Calculated properties

* TaNiIr2 (space group I-4m2, tetragonal): PBEsol conventional cell volume 111.6 Å³, number of formula units Z 2, volume per atom 13.95 Å³
* AlGaSSe2 (space group P4_3, tetragonal): PBEsol conventional cell volume (Z = 4) 541.8 Å³
* Zr3TiO8 (space group I-42m): PBE conventional cell volume 269.6 Å³, number of atoms in the cell 24, volume per atom 11.23 Å³
* K3BiO4 (space group P-1, triclinic): r²SCAN conventional cell volume (16 atoms) 303.0 Å³, volume per atom 18.94 Å³
* Ba2Sr3SnS6 (space group C2, monoclinic): HSE06 conventional cell volume (Z = 2) 696.1 Å³
* Fe9Pt2Ni (space group P4/mmm, tetragonal): PBE conventional cell volume 151.3 Å³, number of atoms in the cell 12
* Zr2TcTl (space group P4/mmm, tetragonal): r²SCAN conventional cell volume (Z = 1) 81.20 Å³
* LiInSb (space group P-3m1): PBEsol conventional cell volume 162.5 Å³, number of atoms in the cell 6
* Pb2Zn2SeTe3 (space group P-4m2, tetragonal): PBEsol conventional cell volume 268.4 Å³, number of atoms in the cell 8
* NbAs (space group Fm-3m, cubic): PBEsol conventional cell volume 141.7 Å³, number of atoms in the cell 8, volume per atom 17.71 Å³
* NaLiSnS2 (space group P4/nmm): HSEsol conventional cell volume 202.1 Å³, number of atoms in the cell 10
* ilmenite CdSnO3 (space group R-3, rhombohedral): MACE-MPA-0 (machine-learned potential) conventional cell volume (hexagonal axes, 30 atoms) 405.8 Å³, volume per atom 13.53 Å³
* Li3Ni3TeO8 (space group R-3m): PBEsol conventional cell volume (hexagonal axes) 440.4 Å³, number of formula units Z 3
* CaY2AlO (space group P4/mmm, tetragonal): r²SCAN conventional cell volume 106.2 Å³, number of formula units Z 1
* Sr5Bi3 (space group P6_3/mcm, hexagonal): r2SCAN+rVV10 conventional cell volume (16 atoms) 605.9 Å³
* CaIrZnAl (space group C2/m): r²SCAN conventional cell volume 313.8 Å³, number of formula units Z 4